Computed values

r²SCAN gives monoclinic AgSbO2 in P21/m, #11 a unit cell volume (8 atoms) of 139.1 Å³. LAK gives orthorhombic Rb2Zn3SiP4 in C222, #21 a unit cell volume of 461.8 Å³, a number of atoms in the cell of 20 and a volume per atom of 23.09 Å³. HISS predicts that orthorhombic Rb2V2Br5Cl in Amm2, #38 (remark: not the ground state) has a unit cell volume of 621.0 Å³ and a number of formula units Z of 2. SevenNet-l3i5 (machine-learned potential) predicts that tetragonal Hf3Mn2Pd in P4/mmm, #123 has a unit cell volume of 100.8 Å³, a number of atoms in the cell of 6 and a volume per atom of 16.80 Å³. PET-OMat-S (machine-learned potential) gives trigonal Co3PtNi2 in P3m1, #156 a unit cell volume (6 atoms) of 71.42 Å³. GGA-PBEsol predicts that monoclinic Zr4Bi3AsSe4 in Cm, #8 has a unit cell volume of 550.9 Å³ and a number of formula units Z of 2. r²SCAN predicts that tetragonal BaCaMn4As4 in P4/mmm, #123 has a unit cell volume (10 atoms) of 219.1 Å³ and a volume per atom of 21.91 Å³. r²SCAN+U gives monoclinic Mn3O2F4 in C2/m, #12 a unit cell volume (Z = 4) of 419.8 Å³.